We ran DFT-PBEsol on the (101) face of intermetallic Nb5Ir4Rh in P4/mmm (8.4-Å-thick slab) and found that its work function Φ is 4.32 eV.
We ran DFT-r2SCAN on the (100) face of intermetallic Sc2Pd2Ag in P4/mbm (11.0-Å-thick slab) and found that its work function Φ is 3.60 eV.
We ran DFT-r2SCAN on the (10-14) face of intermetallic HfCo3Al2 in P-3m1 and found that its work function Φ is 4.50 eV.
We ran DFT-r2SCAN on the (0001) surface of MnFeGe in P-3m1 (ending in half a plane of Mn over Ge) and found that its work function Φ is 3.68 eV.
We ran r²SCAN+rVV10 on the (10-1) face of potassium niobium selenide KNbSe2 in P2_1/m and found that its work function Φ is 3.26 eV.
When the (110) face of intermetallic VNi2Ga in Fm-3m (4.0-Å-thick slab) is calculated with DFT-PBEsol, the work function Φ is 4.85 eV.
We ran DFT-r2SCAN on the (0001) face of C14 Laves phase YRe2 and found that its work function Φ is 2.62 eV.
When the (11-20) face of sodium lithium ruthenium oxide NaLi2Ru6O12 in P-6 (NaLi (out of NaLi2) termination above O) is calculated with DFT-r2SCAN, the work function Φ is 3.84 eV.
We ran SOGGA on the (100) surface of Y3GeTe2 in Immm (6.3 Å film) and found that its work function Φ is 3.33 eV.
We ran BLYP on the (010) face of intermetallic SrCaAuAl in Amm2 (6.5-Å-thick slab) and found that its work function Φ is 1.86 eV.
We ran DFT-r2SCAN on the (100) surface of MgVGe in P4/nmm (7.6 Å film) and found that its work function Φ is 4.34 eV.
When the (112) surface of CaLaCuAl7 in P4mm (ending in Al over Al and CaLaAl4) is calculated with DFT-r2SCAN, the work function Φ is 4.10 eV.
We ran DFT-r2SCAN on the (100) face of intermetallic TiAuGa2 in P4/mmm (TiGa termination above AuGa) and found that its work function Φ is 3.98 eV.
We ran DFT-HSE06 on the (10-10) face of zirconium molybdenum boride Zr2MoB6 in P6/mmm (18.6-Å-thick slab) and found that its work function Φ is 4.15 eV.
When the (0001) surface of Mg3Zr4 in P63/m (9.9 Å film) is calculated with r²SCAN+rVV10, the work function Φ is 4.12 eV.
When the (100) face of intermetallic IrPt8 in I4/mmm (8.3-Å-thick slab) is calculated with r²SCAN+SOC, the work function Φ is 5.40 eV.
We ran v2-sregTM on the (100) surface of ZrCd in P4/nmm (9.2 Å film) and found that its work function Φ is 3.58 eV.
We ran DFT-r2SCAN on the (101) face of lanthanum cobalt nickel phosphide La2Co3NiP4 in P-4m2 (CoP termination above Co) and found that its work function Φ is 4.77 eV.
We ran DFT-r2SCAN on the (0001) face of zirconium tin sulfide Zr5Sn3S in P6_3/mcm (half a plane of Zr2S termination above Zr3Sn3) and found that its work function Φ is 3.42 eV.
We ran DFT-r2SCAN on the (211) face of intermetallic Cu2HfIn in Fm-3m and found that its work function Φ is 3.98 eV.
We ran DFT-r2SCAN on the (010) face of intermetallic MnPt5 in C2/m (MnPt termination above 2 Pt) and found that its work function Φ is 4.43 eV.
When the (001) face of intermetallic La2Rh3Al9 in Cmcm (La2Al3 termination above 2 Al) is calculated with DFT-r2SCAN, the work function Φ is 3.00 eV.
We ran DFT-r2SCAN on the (11-22) surface of ScBeZn in P-6m2 and found that its work function Φ is 3.69 eV.
When the (11-24) surface of PrCuPb in P63/mmc (ending in PrCuPb over PrCuPb) is calculated with DFT-r2SCAN, the work function Φ is 3.62 eV.
When the (11-20) face of niobium nitride Nb5N6 in P6_3/mcm is calculated with DFT-r2SCAN, the work function Φ is 3.68 eV.
When the (101) face of intermetallic Ca5InAl2 in I4/mcm (Al termination above Ca and Ca) is calculated with DFT-r2SCAN, the work function Φ is 3.26 eV.
When the (110) face of intermetallic ScAu2Al in Fm-3m (9.2-Å-thick slab) is calculated with r²SCAN+D3(BJ), the work function Φ is 4.11 eV.
When the (100) face of intermetallic Tm2Au2In in P4/mbm (In termination above Au) is calculated with DFT-r2SCAN, the work function Φ is 4.33 eV.
When the (100) surface of V2RuB2 in P4/mbm is calculated with DFT-r2SCAN, the work function Φ is 4.33 eV.
When the (101) face of cesium aluminum antimonide CsAlSb4 in Pnma is calculated with r²SCAN+rVV10, the work function Φ is 3.60 eV.
When a sheet of TiSnTaS6 in Cm (2 layers) is calculated with DFT (LDA), the work function Φ is 5.87 eV.
We ran DFT-HSE06 on the (001) face of gadolinium ruthenium boride GdRu2B2 in Fddd (7.3-Å-thick slab) and found that its work function Φ is 3.48 eV.